Task: estimate the r2SCAN+U result for NiCr2O7 (nickel(II) dichromate) [P21/c] (temperature: 300) (remark: without scattering by spins).
Answer: phonon thermal conductivity κ_ph in the direction where it is highest, from the Boltzmann equation with r2SCAN+U at 300 K 1.89 W/(m·K), κ_l,avg (300 K, isotopically pure, BTE, r²SCAN+U) 1.49 W/(m·K), b-axis lattice thermal conductivity κ_l at T = 300 K from Boltzmann transport theory at the r²SCAN+U level 1.24 W/(m·K) and phonon thermal conductivity in the c direction at 300 K from the BTE with r2SCAN+U force constants 1.41 W/(m·K)

Q: What does r2SCAN+U give for Na2PbNiO4 [P4122] (temperature: 300) (remark: without scattering by spins)?
A: The phonon thermal conductivity κ_ph in the direction where it is highest, from the Boltzmann equation with r2SCAN+U at 300 K is 5.57 W/(m·K), the κ_l,avg (300 K, isotopically pure, BTE, r²SCAN+U) is 4.80 W/(m·K), the a-axis lattice thermal conductivity κ_lat at 300 K (r2SCAN+U, phonon BTE) is 4.39 W/(m·K), the b-axis lattice thermal conductivity κ_l at T = 300 K from Boltzmann transport theory at the r²SCAN+U level is 4.39 W/(m·K) and the phonon thermal conductivity in the c direction at 300 K from the BTE with r2SCAN+U force constants is 5.57 W/(m·K).